Simulation summary

SrY₂O₄ in Pnma, Zn_{Y} by r2SCAN, against HSE06's band edges => acceptor level above the VBM 1.13 eV, depth of the defect's deepest level from the nearer band edge 1.13 eV
Cu₂In₂Te₃S in C2, Nᵢ by r2SCAN+rVV10, against HSE06's band edges => acceptor level above the VBM 0.90 eV, depth of the defect's deepest level from the nearer band edge 0.09 eV
AgMg2GaTe4 in I-42m, P on Te's site by r2SCAN+rVV10, against HSE06's band edges => acceptor level above the VBM 0.57 eV, depth of the defect's deepest level from the nearer band edge 0.57 eV
MgBeSi2P4 in I-4, Ga on Si's site by r2SCAN, against HSE06's band edges => acceptor level above the VBM 0.35 eV, depth of the defect's deepest level from the nearer band edge 0.35 eV